Computed values

Calculations on calcite (CaCO3) with r2SCAN0 yield a calculated band gap of 8.38 eV.

With HSE06+D3(BJ), we obtain for monoclinic In3Ga3Se4Te2 in Cm a calculated band gap of 1.20 eV.

Calculations on Sr4Bi2O in I4/mmm with HSE06 yield a calculated band gap of 1.72 eV.

Calculations on monoclinic ZnVF5 in C2/c with HSE06 yield a calculated band gap of 3.75 eV.

With HSE06+D3(BJ), we obtain for AlOCl in Pmmn a calculated band gap of 7.59 eV.

With HSE06, we obtain for USF in P4/nmm a calculated band gap of 0.00 eV.

With HSE06, we obtain for wolframite-type ScTaO4 in P2/c a calculated band gap of 5.83 eV.

Calculations on AgSe in C2/m with HSE06 yield a calculated band gap of 0.00 eV.

With HSE06, we obtain for Zr4IrCu in Cmmm a calculated band gap of 0.00 eV.

Calculations on FeGa3 in P42/mnm with r2SCAN yield a calculated band gap of 0.61 eV.

Calculations on Ti2MgZnGa2 in P-6m2 (1 + 1 superlattice) with HSEsol yield a calculated band gap of 0.00 eV.

With r2SCAN+rVV10, we obtain for tetragonal TiSn2As4 in I-4 a calculated band gap of 0.16 eV.